Simulation summary

## Li2InRhO4 (No. 10)
optB88-vdW results
unit cell volume: 82.63 Å³
number of formula units Z: 1
volume per atom: 10.33 Å³

## Sn2HfTiO6 (Amm2)
r²SCAN results
volume of the conventional unit cell: 268.8 Å³
number of formula units Z: 2